First-principles data

Compound; Symmetry; Theory; Result
Tm3U2O10; C2/m; r2SCAN+U; "magnitude of the U spin magnetic moment with spin-orbit coupling, excluding 4f moments 0.48 Bohr magnetons; net non-4f spin moment including spin–orbit interaction 0.86 μB per formula unit"
hexagonal Dy6FeTe2; P-62m; r2SCAN+rVV10; "magnitude of the Fe spin magnetic moment with spin-orbit coupling, excluding 4f moments 2.47 Bohr magnetons; net non-4f spin moment including spin–orbit interaction 1.20 μB per formula unit"